orthorhombic Hf4Co2NiPt [Pmm2, No. 25] | DFT (r2SCAN) | volume of the unit cell 262.5 Å³ | number of atoms in the cell 16